Calculated properties

At the HSE12 level, barium nickel phosphide (BaNi2P2) (space group No. 139) (under biaxial strain of +3.6% in the (001) plane) shows a density of electronic states g(E) within roughly 0.2 eV on either side of the Fermi level of 0.440 states/eV per atom, an E_strained − E_unstrained of 24.72 meV per atom and a half-trace of the in-plane stress tensor (compression negative) of 4.737 GPa.

At the HSE12s level, Ti4PbSiC2 (space group No. 187) shows a density of electronic states g(E) within roughly 0.2 eV on either side of the Fermi level of 0.322 states/eV per atom.

At the HISS level, MgPt5Sn (space group P4/mmm) shows a density of electronic states g(E) within roughly 0.2 eV on either side of the Fermi level of 0.449 states/eV per atom.

According to PBEsol, MnFePb2 intermetallic (space group No. 123) has a density of electronic states g(E) within roughly 0.2 eV on either side of the Fermi level of 0.965 states/eV per atom, a Fermi velocity averaged over the Fermi surface of 3.267 10⁵ m/s, a spin polarization near the Fermi level of -58.21 % and a maximum atom-resolved spin moment of 3.585 Bohr magnetons.

At the PBEsol+D3(BJ) level, epsilon-Cu3Sn (space group No. 59) shows a density of electronic states g(E) within roughly 0.2 eV on either side of the Fermi level of 0.270 states/eV per atom.

At the TPSS level, YAl2 intermetallic (space group No. 191) (under biaxial strain of +2% in the (0001) plane) shows a density of electronic states g(E) within roughly 0.2 eV on either side of the Fermi level of 0.402 states/eV per atom, a Fermi velocity averaged over the Fermi surface of 5.743 10⁵ m/s and a half-trace of the in-plane stress tensor (compression negative) of 2.806 GPa.

At the MS-B86bl level, magnesium copper tungsten nitride (MgCu2WN4) (space group No. 121) shows a density of electronic states g(E) within roughly 0.2 eV on either side of the Fermi level of 0.629 states/eV per atom.

According to LDA, Ti2AgAl3 intermetallic (space group No. 156) has a density of electronic states g(E) within roughly 0.2 eV on either side of the Fermi level of 0.736 states/eV per atom.